DFT results

Ni12Ti3Sb [#229] was studied in r2SCAN meta-GGA, where its net magnetisation equals 0.00 μB per formula unit.